First-principles data

## tetragonal NaRuAs (space group P4/nmm)
DFT (r2SCAN) results
resistivity at 300 K of a square wire 8 nm wide in r2SCAN: 33.4 μΩ cm

## tetragonal KLi$_{2}$SbS$_{4}$ (space group I$\bar{4}$2m)
DFT (r2SCAN) results
energy of formation: -1.03 eV/atom

## monoclinic MnGeF$_{7}$ (space group P2$_{1}$)
r2SCAN+U+rVV10 results
remark: the magnetic order is undecided
largest atomic moment: 3.27 μB
magnetisation: 0.47 T
lead of parallel spins over the best other order: 0.0 meV per magnetic atom

## cubic ZrOsSe (space group F$\bar{4}$3m)
r2SCAN+rVV10 results
density: 10.45 g/cm³
energy above competing phases: 677 meV/atom
cohesive energy: 6.14 eV/atom
states at Fermi level: 0.13 per eV per atom

## orthorhombic osmium oxide pentafluoride (OsOF$_{5}$) (space group Pnma)
r2SCAN+rVV10 results
energy of formation: -1.78 eV/atom

## AuCu3-type ScIn$_{3}$
DFT (r2SCAN) results
electron-phonon coupling constant λ: 0.546
electrons' mean free path at 300 K: 8.230 nm

## La2Pd9Ga8 (space group R-3m)
DFT (r2SCAN) results
energy of formation: -0.72 eV/atom

## TlSr2NbO6 (space group P21/c)
DD-r2SCANH with spin-orbit coupling results
excess of the least direct gap over the band gap by DD-r2SCANH: 0.39 eV

## monoclinic Hg$_{3}$ZnSe$_{2}$Te$_{2}$ (space group Cm)
DFT-PBEsol results
volume: 29.8 Å³/atom

## BaBi2Ta2O9 (space group I4/mmm)
DFT (r2SCAN) results
net moment: 0.00 μB/atom

## LaYAl2O6 (space group R32), +3.6% uniaxial strain along [11-20]
DFT-PBEsol results
remark: doubtful: the cells may differ in a second way, such as a distortion that only some of them made, so their differences needn't come from the stated change
hole mass (harmonic mean over directions): 1.047 m_e
energy relative to the unstrained cell: 11.16 meV/atom

## Hf3VN4 (space group Pm-3m)
hybrid DFT (HSE06) results
remark: not the ground state
net moment: 0.34 μB/atom

## TaP2 (space group C2/m)
DFT-PBEsol results
mean distance from the P site to its first shell of neighbours: 2.582 Å

## tetragonal La$_{3}$In$_{4}$Ge (space group I4/mcm)
DFT (r2SCAN) results
density: 6.87 g/cm³
energy above competing phases: 10 meV/atom
cohesive energy: 3.89 eV/atom
states at Fermi level: 0.72 per eV per atom

## orthorhombic NaBiCu$_{2}$O$_{4}$ (space group Fmm2)
DFT (r2SCAN) results
largest atomic moment: 0.48 μB
magnetisation: 0.00 T
size of the spin polarisation at Fermi level: 0.0 %
lead of parallel spins over the best other order: -44 meV per magnetic atom

## monoclinic KBeSbF$_{6}$ (space group P2$_{1}$)
DFT (r2SCAN) results
density: 2.99 g/cm³
cohesive energy: 4.34 eV/atom